DFT results

Calculations on TaFe4Al intermetallic (space group No. 216) with r²SCAN yield a net magnetic moment of 1.28 μB/atom.

With r2SCAN+rVV10, we obtain for Y2MgP (space group R-3m) an absorption of a small sphere in water (400 to 700 nm) of 18 μm²/μm³ and an absorption of a small sphere in water (700 to 1350 nm) of 13 μm²/μm³.

With r2SCAN+rVV10, we obtain for amorphous Zn43In33Ga24 oxide (remark: a learned potential made the glass; this method failed its lab check; its conductivities tend to be low) a Allen-Feldman thermal conductivity (600 K) of 0.871 W/(m K).

With r²SCAN, we obtain for TiCoAl intermetallic (space group No. 194) a states at the Fermi level of 0.12 per eV per atom.